* orthorhombic LaAgPt2Zn2 in Cccm: SevenNet-0 (machine-learned potential) volume of the unit cell (24 atoms) 454.3 Å³
* cubic PtAu in Fd-3m: PBEsol unit cell volume (Z = 16) 512.7 Å³
* orthorhombic Cd3BeSeTe3 in Pmm2: HSE06 conventional cell volume 241.0 Å³, number of formula units Z 1
* monoclinic CuAu in C2/m: PBE unit cell volume (Z = 6) 184.4 Å³, volume per atom 15.36 Å³